{"compound": "Cs2CuMnSe2S2", "space_group": "Fdd2", "method": "r2SCAN meta-GGA", "unit cell volume [Å³]": 1992, "number of atoms in the cell": 64, "volume per atom [Å³]": 31.12}